Calculated properties

Pt<sub>8</sub>GeSi<sub>7</sub> (Cm) by PBE → unit cell volume 499.4 Å³, number of atoms in the cell 32